{"compound": "Ba3InIr2O9", "space_group": "P63/mmc", "method": "r2SCAN meta-GGA", "energy above hull (E_hull) [meV per atom]": 0.0, "cohesive energy E_c [eV/atom]": 5.22, "DOS at the Fermi level [per eV per atom]": 0.26, "bare linear specific-heat coefficient γ_b [mJ/(mol K²)]": 9.0, "density [g/cm^3]": 8.30, "formation energy per atom including spin-orbit coupling [eV/atom]": -2.008}
{"compound": "Sc5Cu3", "space_group": "P4/mmm, no. 123", "method": "r2SCAN meta-GGA", "energy above hull (E_hull) [meV per atom]": 48, "cohesive energy E_c [eV/atom]": 4.15, "DOS at the Fermi level [per eV per atom]": 0.78, "bare linear specific-heat coefficient γ_b [mJ/(mol K²)]": 14.80, "density [g/cm^3]": 4.51}
{"compound": "YHfCu2Sn2", "space_group": "P-3m1, no. 164", "method": "r2SCAN meta-GGA", "energy above hull (E_hull) [meV per atom]": 5, "cohesive energy E_c [eV/atom]": 4.61, "DOS at the Fermi level [per eV per atom]": 0.32, "bare linear specific-heat coefficient γ_b [mJ/(mol K²)]": 4.56, "density [g/cm^3]": 8.68, "formation energy per atom including spin-orbit coupling [eV/atom]": -0.481}
{"compound": "Ca5TaN5", "space_group": "Pbcm, no. 57", "method": "r2SCAN meta-GGA", "molar heat capacity at constant volume at 50 K [J/(mol K)]": 31, "molar heat capacity at constant volume at 100 K [J/(mol K)]": 100, "molar heat capacity at constant volume at 200 K [J/(mol K)]": 185, "molar heat capacity at constant volume at 298 K [J/(mol K)]": 223, "molar heat capacity at constant volume at 600 K [J/(mol K)]": 258, "molar heat capacity at constant volume at 1000 K [J/(mol K)]": 268}
{"compound": "ScZr2TiO", "space_group": "P4/mmm, no. 123", "method": "r2SCAN meta-GGA", "energy above hull (E_hull) [meV per atom]": 92, "cohesive energy E_c [eV/atom]": 5.79, "DOS at the Fermi level [per eV per atom]": 0.60, "bare linear specific-heat coefficient γ_b [mJ/(mol K²)]": 7.05, "density [g/cm^3]": 5.44}
{"compound": "Cs2Np2Se5", "space_group": "Cmce, no. 64", "method": "r2SCAN+rVV10", "energy above hull (E_hull) [meV per atom]": 41, "cohesive energy E_c [eV/atom]": 4.36, "DOS at the Fermi level [per eV per atom]": 0.13, "bare linear specific-heat coefficient γ_b [mJ/(mol K²)]": 2.79, "density [g/cm^3]": 6.83, "formation energy per atom including spin-orbit coupling [eV/atom]": -1.581}
{"compound": "Sc4ZrFe5", "space_group": "P4/mmm, no. 123", "system": "at 6 GPa", "method": "PBEsol+DMFT", "γ_el [mJ/(mol K²)]": 81.01}
{"compound": "layered hexagonal MgMoN2", "system": "at 3 GPa", "method": "r2SCAN meta-GGA", "entropy at 298.15 K [J/(mol K)]": 47.48}
{"compound": "CuRhGeS4", "space_group": "Imma", "method": "r2SCAN meta-GGA", "molar heat capacity at constant volume at 50 K [J/(mol K)]": 25.9, "molar heat capacity at constant volume at 100 K [J/(mol K)]": 74.9, "molar heat capacity at constant volume at 200 K [J/(mol K)]": 133.0, "molar heat capacity at constant volume at 298 K [J/(mol K)]": 153.3, "molar heat capacity at constant volume at 600 K [J/(mol K)]": 168.7, "molar heat capacity at constant volume at 1000 K [J/(mol K)]": 172.2}
{"compound": "Nb3Mo4Cr", "space_group": "P4/mmm, no. 123", "method": "r2SCAN meta-GGA", "energy above hull (E_hull) [meV per atom]": 103, "cohesive energy E_c [eV/atom]": 5.67, "DOS at the Fermi level [per eV per atom]": 0.51, "bare linear specific-heat coefficient γ_b [mJ/(mol K²)]": 9.68, "density [g/cm^3]": 9.31}
{"compound": "Na2Pb2OsO6", "space_group": "C2/m", "method": "r2SCAN meta-GGA", "energy above hull (E_hull) [meV per atom]": 107, "cohesive energy E_c [eV/atom]": 4.32, "DOS at the Fermi level [per eV per atom]": 0.13, "bare linear specific-heat coefficient γ_b [mJ/(mol K²)]": 3.4, "density [g/cm^3]": 7.13, "formation energy per atom including spin-orbit coupling [eV/atom]": -1.271}
{"compound": "Y2Zn3Al", "space_group": "Fmmm, no. 69", "method": "r2SCAN meta-GGA", "energy above hull (E_hull) [meV per atom]": 8, "cohesive energy E_c [eV/atom]": 3.19, "DOS at the Fermi level [per eV per atom]": 0.53, "bare linear specific-heat coefficient γ_b [mJ/(mol K²)]": 7.56, "density [g/cm^3]": 5.45}